Computed values

1. Ca2HBr2F [P4_2/nmc]: hybrid DFT (HSE06) calculated Eg^dir 5.48 eV, calculated band gap in the presence of spin-orbit coupling 5.43 eV
2. Al5PtPdBa [Imm2]: DFT (r2SCAN) shear modulus μ 50.5 GPa, Young's modulus E 124 GPa, Poisson coefficient 0.22, volumetric mass density 5.98 g cm⁻³, hydrostatic bulk modulus 72.4 GPa, universal anisotropy index A^U 0.25